Calculated properties

EuCu(CO3)2 [#15]
functional: r2SCAN
energy above hull: 0.0 meV/atom
cohesive energy: 5.66 eV/atom
states at Fermi level: 0.76 per eV per atom
unenhanced Sommerfeld coefficient: 17.9 mJ/(mol K²)
density: 4.95 g/cm³

Ti3Co4Sn [#123]
functional: r2SCAN
energy above hull: 16 meV/atom
cohesive energy: 4.91 eV/atom
states at Fermi level: 0.39 per eV per atom
unenhanced Sommerfeld coefficient: 7.44 mJ/(mol K²)
density: 7.55 g/cm³
formation energy with spin-orbit coupling: -0.379 eV/atom

Er3Ni6Ga2 [#229]
functional: r2SCAN
energy above hull: 0.0 meV/atom
states at Fermi level: 0.58 per eV per atom
unenhanced Sommerfeld coefficient: 15.0 mJ/(mol K²)
density: 9.78 g/cm³

PdPt5 [#65]
functional: r2SCAN
energy above hull: 16 meV/atom
cohesive energy: 5.42 eV/atom
states at Fermi level: 1.18 per eV per atom
unenhanced Sommerfeld coefficient: 16.68 mJ/(mol K²)
density: 19.43 g/cm³
formation energy with spin-orbit coupling: 0.005 eV/atom

Ag2GeTe3 [#44]
functional: r²SCAN+rVV10, harmonic, at constant volume
harmonic heat capacity at 298 K by r2SCAN: 145.2 J/(mol K)

TiVPt14 [P4/mmm]
functional: r2SCAN
energy above hull: 28 meV/atom
cohesive energy: 5.95 eV/atom
states at Fermi level: 1.05 per eV per atom
unenhanced Sommerfeld coefficient: 39.7 mJ/(mol K²)
density: 19.48 g/cm³
formation energy with spin-orbit coupling: -0.381 eV/atom

Mg2Au6Zn [#136]
functional: r2SCAN
energy above hull: 5 meV/atom
cohesive energy: 3.21 eV/atom
states at Fermi level: 0.24 per eV per atom
unenhanced Sommerfeld coefficient: 5.04 mJ/(mol K²)
density: 14.14 g/cm³
formation energy with spin-orbit coupling: -0.393 eV/atom

a-CaO-Al2O3-SiO2 (28.2 mol% SiO2 and 22.7 mol% Al2O3, balance CaO)
functional: r²SCAN+rVV10
remark: a learned potential made the glass
vibrational entropy at 300 K: 2.01 k_B per atom
zero-point energy: 83.2 meV/atom

ZrPtAl2 [#62]
functional: r2SCAN
energy above hull: 79 meV/atom
cohesive energy: 5.57 eV/atom
states at Fermi level: 0.14 per eV per atom
unenhanced Sommerfeld coefficient: 1.36 mJ/(mol K²)
density: 8.37 g/cm³
formation energy with spin-orbit coupling: -0.927 eV/atom

Ca3Au4Al4 [#217]
functional: r2SCAN
energy above hull: 52 meV/atom
cohesive energy: 3.80 eV/atom
states at Fermi level: 0.67 per eV per atom
unenhanced Sommerfeld coefficient: 17.3 mJ/(mol K²)
density: 6.98 g/cm³
formation energy with spin-orbit coupling: -0.713 eV/atom

Pd5Te [Cmmm]
functional: r2SCAN
energy above hull: 46 meV/atom
cohesive energy: 3.96 eV/atom
states at Fermi level: 0.61 per eV per atom
unenhanced Sommerfeld coefficient: 8.64 mJ/(mol K²)
density: 11.42 g/cm³
formation energy with spin-orbit coupling: -0.154 eV/atom

Sr2Ir4AlSi3 [#115]
functional: r2SCAN
energy above hull: 41 meV/atom
cohesive energy: 5.86 eV/atom
states at Fermi level: 0.37 per eV per atom
unenhanced Sommerfeld coefficient: 8.7 mJ/(mol K²)
density: 9.85 g/cm³
formation energy with spin-orbit coupling: -0.873 eV/atom

Mo2RhPt [Pmmm]
functional: PET-OMAD-S (machine-learned potential)
lowest optical phonon at the zone centre (negative if imaginary): 116.3 cm⁻¹
mean linear thermal expansion coefficient at 300 K: 8.059 10⁻⁶/K
mean Grüneisen parameter at 300 K: 2.451
heat capacity at constant pressure at 300 K: 96.24 J/(mol K)
entropy at 298.15 K: 130.52 J/(mol K)

InNbO4 [#63]
functional: PBEsol
lowest optical phonon at the zone centre (negative if imaginary): 105.7 cm⁻¹
mean linear thermal expansion coefficient at 300 K: 4.963 10⁻⁶/K
mean Grüneisen parameter at 300 K: 0.448
heat capacity at constant pressure at 300 K: 115.02 J/(mol K)
entropy at 298.15 K: 127.20 J/(mol K)

InN [F-43m]
functional: r2SCAN
isochoric heat capacity (50 K): 9.2 J/(mol K)
isochoric heat capacity (100 K): 18.8 J/(mol K)
isochoric heat capacity (200 K): 31.2 J/(mol K)
isochoric heat capacity (298 K): 38.8 J/(mol K)
isochoric heat capacity (600 K): 46.6 J/(mol K)
isochoric heat capacity (1000 K): 48.6 J/(mol K)
experiment: InN (wurtzite, P63mc): heat capacity 41.22 J/(mol K)

RaZnAsF [#129]
functional: r2SCAN
vibrational entropy (50 K): 22.4 J/(mol K)
vibrational entropy (100 K): 60.8 J/(mol K)
vibrational entropy (200 K): 117.6 J/(mol K)
vibrational entropy (298 K): 154.8 J/(mol K)
vibrational entropy (600 K): 223.2 J/(mol K)
vibrational entropy (1000 K): 273.6 J/(mol K)